Calculated properties

PBE+D3(BJ) run on Cd2AsI [P3m1] finished: volume of the unit cell (4 atoms) = 132.8 Å³
PBEsol run on PdNi7 [Fm-3m] finished: volume of the unit cell = 351.7 Å³, number of atoms in the cell = 32
PET-MAD-S 1.6 (machine-learned potential) run on wurtzite InAs [P63mc] finished: unit-cell volume (4 atoms) = 113.7 Å³
r²SCAN run on OsAsSe [P21/c] finished: unit cell volume = 214.0 Å³, number of formula units Z = 4